Calculated properties

Formula; Space group; Functional; Remark; Result
indium arsenide; Pnnm; r2SCAN+rVV10; -; magnetic moment per formula unit 0.00 μB
Ag₃Co₂; R3̄m; r2SCAN meta-GGA; another spin order may be lower; net moment 3.81 μB/formula unit
HfAg₃NaS₄; P4̄3m; r2SCAN meta-GGA; -; net moment 0.00 μB/formula unit
BeZnTe₂; I4̄2d; r2SCANh; -; net moment per formula unit 0.00 μB
IrCo; P63/mmc; rSCAN; not the ground state; magnetic moment 2.66 μB per formula unit
Bi2Mn2Al2O9; Pbam; r2SCAN meta-GGA; -; total magnetic moment 0.00 μB per formula unit
CsCl-type HgMn; Pm3̄m; rSCAN; -; magnetic moment 0.00 μB per formula unit
MgPdTe; F-43m; r2SCAN meta-GGA; -; net moment per formula unit 0.00 μB
Zr5CuP3; P63/mcm; r2SCAN meta-GGA; -; magnetic moment 0.00 μB/formula unit
Er₂Ba₂O₅; C2/m; r2SCAN meta-GGA; another spin order may be lower; magnetic moment 6.00 μB/formula unit
rubidium lead bromide; Pnma; r2SCAN+rVV10; -; net moment 0.00 μB/formula unit
ZnTi₂Ge₃; Amm2; r2SCAN meta-GGA; -; M_tot 0.00 μB per formula unit
HfV2O7; Pa-3; r2SCAN+U; -; magnetic moment 0.00 μB per formula unit
Ir2Ni5Pt7Ag2; I-42m; r2SCAN meta-GGA; "doubtful; another spin order may be lower"; magnetic moment 8.55 μB/formula unit
Ti₁₇Hf₅Bi₂O₄₈; P1; HSE06 hybrid DFT; -; net magnetic moment 0.00 μB per formula unit
GdAgS2; I41md; BEEF-vdW; other calculations of this phase find no net moment; magnetic moment 7.0 μB/formula unit
PdSbSe; P2₁3; DFT (PBEsol); -; magnetic moment per formula unit 0.00 μB
K2SnSiTe4; I-42m; r2SCAN+rVV10; -; total magnetic moment 0.00 μB per formula unit
LiSbSi₂O₆; C2/c; r2SCAN+rVV10; -; net moment 0.00 μB/formula unit
Al₅Pt₃Sr₂; Ibam; r2SCAN meta-GGA; -; total spin moment per formula unit 0.00 μB
Cs2VCl5F; I4mm; r2SCAN+U+rVV10; -; total magnetic moment per formula unit 0.00 μB
distrontium silicide; Pnma; HSE06+D3; -; magnetic moment 0.00 μB/formula unit
Na₂GeWO₆; P2₁/c; r2SCAN meta-GGA; -; total magnetic moment per formula unit 0.00 μB
Fe3CoIr2; Cmmm; r2SCAN meta-GGA; -; magnetic moment 12.71 μB per formula unit
MnScB₄; Cmmm; r2SCAN meta-GGA; -; net moment per formula unit 0.00 μB
bismuth telluride; Pnma; optB86b-vdW; -; total magnetic moment 0.00 μB per formula unit
Sr6N3Cl2F; P-3m1; rev-vdW-DF2; -; total magnetic moment 0.00 μB per formula unit
VAsBr; P3m1; r2SCAN+rVV10; another spin order may be lower; net moment 1.01 μB/formula unit
Zn₃CoTe₄; P4̄2m; DFT (PBEsol); -; magnetic moment 0.00 μB per formula unit
Ti₃CrTe₆; R3̄; r2SCAN meta-GGA; -; M_tot 6.01 μB per formula unit
ZrHfCe₂N₄; P2/m; r2SCAN meta-GGA; -; total magnetic moment 0.00 μB per formula unit
Y(CO₃)(OH)·H₂O; Cc; r2SCAN+rVV10; -; total magnetic moment 0.00 μB per formula unit